First-principles data

Compound & Space group & Theory & Remark & Result \\
\hline
As1 Ca4 Cl5 & No. 12 & r2SCAN & - & unit cell volume 562.8 Å³; number of atoms in the cell 20; volume per atom 28.14 Å³ \\
C₆H₁₉N₇O₄ & No. 2 & r2SCAN+rVV10 & - & cell volume V 635.8 Å³; number of atoms in the cell 72 \\
Si4 Ti1 Zr1 & No. 12 & PBEsol & - & conventional cell volume 363.3 Å³; number of formula units Z 4; volume per atom 15.14 Å³ \\
cubic Laves phase Au₂Pb & - & r2SCAN & - & unit cell volume (24 atoms) 520.3 Å³; volume per atom 21.68 Å³ \\
B1 Ba1 H1 Si1 & No. 156 & PBEsol & - & cell volume 62.40 Å³; number of formula units Z 1; volume per atom 15.60 Å³ \\
As1 P1 Se3 Y4 & No. 187 & PBEsol & - & unit cell volume 238.1 Å³; number of atoms in the cell 9; volume per atom 26.45 Å³ \\
CdSeO4 & Cmcm & r2SCAN+rVV10 & - & cell volume (24 atoms) 334.3 Å³ \\
Al5 Fe1 Y3 & No. 189 & HSE06 & not the ground state; doubtful & cell volume 185.5 Å³; number of atoms in the cell 9 \\
Hf1 Zn3 & No. 221 & r2SCAN & - & unit cell volume 63.93 Å³; number of formula units Z 1 \\
Al1 Bi1 O6 Te1 & No. 33 & HSE06 & - & unit cell volume 419.4 Å³; number of formula units Z 4 \\
Ga3PAs2 & I-4m2 & MS1 & - & unit cell volume 266.0 Å³; number of formula units Z 2; volume per atom 22.17 Å³ \\
Ba1 Bi2 Mg2 & No. 164 & r2SCAN+rVV10 & - & unit-cell volume 169.0 Å³; number of formula units Z 1; volume per atom 33.80 Å³ \\